DFT results

We ran HSE06, as a correction to r²SCAN+rVV10 on the (01-12) face of BaHgO2 in R-3m and found that its HSE06 depth of the valence band maximum below the vacuum level is 5.48 eV and its surface electron affinity χ calculated with HSE06 is 1.49 eV.
We ran HSE06, as a correction to r²SCAN+rVV10 on the (001) face of Cs3Li2CuTe3 in Cmme (remark: the crystal distorts in a learned potential) and found that its HSE06 depth of the valence band maximum below the vacuum level is 2.83 eV and its HSE06 electron affinity of the most stable surface is 0.05 eV.
We ran HSE06, as a correction to r²SCAN on the (01-12) face of magnesium cyanamide in R-3m and found that its HSE06 depth of the valence band maximum below the vacuum level is 6.16 eV and its surface electron affinity χ calculated with HSE06 is 1.00 eV.
When the (110) face of ordered Mg0.25Cd0.25Zn0.5S in I-42m is calculated with HSE06, as a correction to r²SCAN+rVV10 (remark: from the mean of two faces 0.5 eV apart), the HSE06 depth of the valence band maximum below the vacuum level is 6.86 eV and the HSE06 electron affinity of the most stable surface is 3.60 eV.